- L12 CrPd3, [110]–[001] shear strain: +2.25%: HSE06 (remark: not the ground state) softest optical mode frequency at q = 0 (negative if unstable) 128.7 cm^-1